Simulation summary

Task: estimate the r2SCAN meta-GGA result for La3ZnO (Pm-3m).
Answer: unit cell volume (Z = 1) 126.3 Å³

Q: What does r2SCAN+rVV10 give for ScAlTa2O8 (Cmmm)?
A: The conventional cell volume is 263.8 Å³, the number of atoms in the cell is 24 and the volume per atom is 10.99 Å³.

Q: What does HSE06 hybrid DFT give for Sr3CaTi4O12 (C2)?
A: The volume of the unit cell is 466.8 Å³ and the number of formula units Z is 2.

Q: What does MS-PBEl give for NbPt2 (Immm)?
A: The unit cell volume (6 atoms) is 93.27 Å³.

Task: estimate the PET-OMat-S (machine-learned potential) result for rock salt ZrN (Fm-3m).
Answer: unit-cell volume (Z = 4) 97.08 Å³ and volume per atom 12.13 Å³

Q: What does DFT (PBE) give for LaNbO4 (P-4m2)?
A: The cell volume is 76.95 Å³ and the number of formula units Z is 1.

Task: estimate the WC result for Li3Lu2ScSe6 (P-31m).
Answer: unit cell volume 252.8 Å³, number of atoms in the cell 12 and volume per atom 21.07 Å³

Q: What does r2SCAN+rVV10 give for Nb3C2Se2 (P63mc)?
A: The conventional cell volume (Z = 2) is 215.7 Å³.

Task: estimate the TM result for Au7Si (Fm-3m).
Answer: cell volume (Z = 4) 539.2 Å³ and volume per atom 16.85 Å³

Q: What does r2SCAN meta-GGA give for Na2PtRh2O6 (C2/m)?
A: The unit-cell volume (22 atoms) is 260.9 Å³.

Task: estimate the BEEF-vdW result for LaPdGaN (P4/nmm).
Answer: unit cell volume (Z = 2) 145.3 Å³

Task: estimate the r2SCAN meta-GGA result for VHg (R-3m) (remark: not the ground state; doubtful: it relaxed to a cell whose proportions differ from the given one's by over 8%).
Answer: unit cell volume (hexagonal axes, Z = 3) 115.1 Å³

Task: estimate the DFT (PBE) result for chalcopyrite CuInS2 (I-42d).
Answer: unit-cell volume 349.6 Å³ and number of atoms in the cell 16

Q: What does r2SCAN+rVV10 give for La4Y2B2N7 (C2/m)?
A: The volume of the unit cell (30 atoms) is 442.5 Å³.

Task: estimate the HSE06 hybrid DFT result for TlScTe2 (R-3m).
Answer: conventional cell volume (hexagonal axes, Z = 3) 382.1 Å³

Q: What does EAM (force field) give for ZrAu (Pm-3m)?
A: The unit cell volume is 42.41 Å³ and the number of atoms in the cell is 2.

Task: estimate the r2SCAN+rVV10 result for RhSi (P21/c).
Answer: cell volume 104.6 Å³, number of formula units Z 4 and volume per atom 13.07 Å³

Q: What does SevenNet-l3i5 (machine-learned potential) give for NbZrO4 (Pmn21)?
A: The cell volume (12 atoms) is 153.9 Å³.

Q: What does DFT (PBE) give for TaVN2 (Imm2)?
A: The volume of the unit cell (8 atoms) is 79.06 Å³.

Task: estimate the r2SCAN+U result for SrCr10O15 (Cmce).
Answer: unit cell volume 1090 Å³ and number of atoms in the cell 104

Task: estimate the SevenNet-0 (machine-learned potential) result for Mg2Nb2Se7 (C2/m).
Answer: conventional cell volume (22 atoms) 636.0 Å³

Task: estimate the TPSS result for AlB3P4 (P-43m).
Answer: unit cell volume (Z = 1) 111.4 Å³

Q: What does DFT (PBE) give for Ti2VN3 (Immm)?
A: The cell volume is 111.7 Å³ and the number of atoms in the cell is 12.

Task: estimate the r2SCAN+rVV10 result for LuHgF3 (Pm-3m).
Answer: unit cell volume 82.35 Å³ and number of formula units Z 1

Q: What does rVV10 give for CoC4N2H4I2 (Cmmm)?
A: The cell volume V is 360.0 Å³ and the number of atoms in the cell is 26.

Q: What does HSE06 hybrid DFT give for Ba3CaTe3Se (Amm2)?
A: The conventional cell volume is 626.7 Å³, the number of formula units Z is 2 and the volume per atom is 39.17 Å³.

Task: estimate the r2SCAN+U result for Cu3Fe4V6O24 (P-1).
Answer: unit cell volume 459.2 Å³ and number of atoms in the cell 37

Task: estimate the r2SCAN meta-GGA result for FeSb2O6 (P42/mnm).
Answer: cell volume 206.6 Å³, number of atoms in the cell 18 and volume per atom 11.48 Å³

Q: What does r2SCAN meta-GGA give for TiGe2 (P6222)?
A: The unit cell volume (9 atoms) is 142.1 Å³ and the volume per atom is 15.79 Å³.

Task: estimate the r2SCAN meta-GGA result for CaY4Zn5 (P4/mmm).
Answer: volume of the unit cell (Z = 1) 229.7 Å³ and volume per atom 22.97 Å³

Q: What does DFT (PBEsol) give for Fe3NiB2 (Fmm2)?
A: The unit cell volume (Z = 4) is 207.9 Å³ and the volume per atom is 8.662 Å³.

Q: What does DFT (PBE) give for YRh5 (P6/mmm)?
A: The unit-cell volume (Z = 1) is 103.1 Å³ and the volume per atom is 17.18 Å³.